Computed values

* Ti2Ga3N (P-3m1): r2SCAN+rVV10 magnetic moment per formula unit 0.00 μB
* ScNiB3 (P3m1): r2SCAN magnetic moment per formula unit 0.00 μB
* Pu2O3 (diplutonium trioxide) (P-3m1): LDA+U (remark: other calculations of this phase find no net moment) magnetic moment per formula unit 10.0 μB
* columbite-type nickel(II) metavanadate (Pbcn): r2SCAN+U magnetic moment per formula unit 2.00 μB